First-principles data

formula & symmetry & system & method & remark & result \\
\hline
Tl3MnPu2Te6 & C2/m & - & r²SCAN+rVV10 & - & magnetic moment on the manganese atom 4.36 Bohr magnetons; magnetic moment on the plutonium atom 4.91 Bohr magnetons \\
SrPd$_7$Sb$_2$P$_2$ & C2/m, No. 12 & - & DFT-r2SCAN & - & average Bader volume of Sr 19.2 Å^3; average Bader volume of Pd 18.9 Å^3; average Bader volume of Sb 20.4 Å^3; average Bader volume of P 17.2 Å^3 \\
Ba$_2$Si & Pnma, No. 62 & - & r²SCAN+rVV10 & - & ρ 4.44 g/cm³; ΔE vs. competing phases -40 meV/atom; crystal binding energy relative to isolated atoms 3.56 eV/atom \\
Zr$_4$RhIr & I422, No. 97 & - & DFT-r2SCAN & - & average Bader volume of Zr 17.7 Å^3; average Bader volume of Rh 23.7 Å^3; average Bader volume of Ir 26.6 Å^3 \\
SrCoPaO5 & C2/c & - & r²SCAN+U & - & Bader partial charge averaged over Sr sites 1.66 e; Bader partial charge averaged over Co sites 1.65 e; Bader partial charge averaged over Pa sites 2.97 e; Bader partial charge averaged over O sites -1.26 e \\
La$_8$Rh$_5$Ir & I-4, No. 82 & - & DFT-r2SCAN & - & La 5d PDOS at E$_F$ (states/eV/La atom) 0.75; La 4f PDOS at E$_F$ (states/eV/La atom) 0.074; Rh 4d PDOS at E$_F$ (states/eV/Rh atom) 0.20; Ir 5d PDOS at E$_F$ (states/eV/Ir atom) 0.21 \\
Bi2Fe2O7 & Ima2 & - & DFT-r2SCAN & - & energy lowering from the trial's own spin structure to the most stable one found, whether collinear or non-collinear 0.0 meV per magnetic atom; energy lowering due to spin noncollinearity with the structure frozen 0.0 meV per magnetic atom; energy lowering from the most stable collinear to a non-collinear spin structure 0.0 meV per magnetic atom; energy lowering from the most stable planar or collinear to a non-coplanar spin structure 0.0 meV per magnetic atom; E$_{FM}$ − E$_{min}$ (minimum over collinear and non-collinear orders) 73 meV per magnetic atom; magnetization allowing for noncollinear spins 0.00 T \\
Pt$_5$Au & P4/mmm, No. 123 & -2.4% biaxial strain in the (001) plane & SevenNet-0 (machine-learned potential) & - & minimum optical phonon frequency ω$_{min}$ at the Γ point (imaginary modes negative) 34.04 1/cm \\
TbHo$_3$S$_6$ & P2$_1$/m, No. 11 & $\mathrm{Va_{Tb}}$ defect, in the growth that favours it most & r²SCAN with HSE06 band edges & further charges may be stable & formation energy with the Fermi level at midgap 2.10 eV \\
BaCuSi$_2$P$_3$(10-2) slab & P2$_1$/m, No. 11 & BaCu termination above Si$_2$P & DFT-r2SCAN & - & surface energy σ 0.61 J/m^2 \\
Ir$_5$Sn$_7$ & I4mm, No. 107 & - & PBEsol with spin–orbit coupling & - & maximum phonon energy 28 meV \\
ordered MoTe$_{0.25}$S$_{0.25}$Se$_{1.5}$ & Cm, No. 8 & - & MACE-MPA-0+D3(BJ) (machine-learned potential) & - & Hill shear modulus 31.29 GPa; Hill-averaged Young's modulus 78.41 GPa; highest Γ-point phonon frequency of the simulation cell 390.0 1/cm; ΔH$_{mix}$ relative to Mo$_2$SSe$_3$ (C2/m) and Mo$_2$TeSe$_3$ (C2/m) 1.307 meV/atom; Poisson's ratio (Voigt–Reuss–Hill average) 0.253 \\
Ce4AuN4Br3 & Amm2 & - & DFT-r2SCAN & - & conduction-band effective mass 46.00 m0 \\
RbAu$_3$Tl$_4$ & P4/mmm, No. 123 & - & DFT-r2SCAN & - & NN Au–Au separation 2.75 Å; shortest Au–Tl bond length 2.95 Å; shortest Rb–Au bond length 3.77 Å \\
T-YTaO4 & I41/a & Y vacancy & r²SCAN with HSE06 band edges & further charges may be stable & (−2/0) CTL above the VBM 1.11 eV; (−2/0) CTL below the CBM 4.95 eV; (−3/−2) CTL above the VBM 1.26 eV; (−3/−2) CTL below the CBM 4.79 eV \\
La2Ni4GaSi3 & P-4m2 & neutral Ga-on-Ni antisite (site 2 of 3), 30-atom cell & OFR2 & - & DOS within ~0.4 eV of E$_F$ 0.613 states/eV per atom \\
Tb$_2$O$_2$Te & I4/mmm, No. 139 & electrons & DFT-HSE06 & - & thermoelectric power at 300 K and a carrier density of 1e+18 cm⁻³ -628 μV K⁻¹; thermoelectric power at 300 K and a carrier density of 1e+19 cm⁻³ -430 μV K⁻¹; thermoelectric power at 300 K and a carrier density of 1e+20 cm⁻³ -232 μV K⁻¹; thermoelectric power at 300 K and a carrier density of 1e+21 cm⁻³ -52 μV K⁻¹ \\
Ga(OH)2F & P-1 & - & vdW-DF3-opt2 & - & ρ 4.06 g/cm³; ΔE vs. competing phases 10 meV/atom \\
MgZn2Te3 & Cc & - & DFT-HSE06 & - & calculated E$_g$ (direct) 2.48 eV; ρ 4.87 g/cm³; ΔE vs. competing phases 11 meV/atom \\
C$_{11}$H$_{13}$N$_2$O$_2$PS & P-1, No. 2 & - & r²SCAN+rVV10 shifted to the HSE06 gap & - & optical absorption edge at 1 μm⁻¹ (direct transitions only) 4.04 eV; calculated optical absorption onset relative to E$_g$ 0.01 eV; optical absorption edge at 10 μm⁻¹ (direct transitions only) 4.11 eV; α at 589 nm (direct transitions only) 0.00 per μm; ideal PCE at 0.5 μm absorber thickness (direct transitions only) 0.0 % \\
Ba$_4$PtTi$_2$O$_{10}$ & Cmce, No. 64 & at 300 K & DFT-r2SCAN & - & frequency below which phonons contribute 50% of κ$_L$ 49 1/cm; frequency below which phonons contribute 90% of κ$_L$ 346 1/cm \\
ScHf$_3$O$_2$S$_2$ & P3m1, No. 156 & - & DFT-PBEsol & without LO-TO splitting & top zone-centre optical mode 381 1/cm \\
Sr2CuF6 & Cmce & (100) surface, ending in half a plane of Cu over 2 F, from the bulk band edges & DFT-HSE06 & - & E$_{vac}$ − E$_{VBM}$ 9.43 eV \\
KBe2ScF8 & C2/m & - & DFT-r2SCAN & - & m$_e$* along b 8.4 m0 \\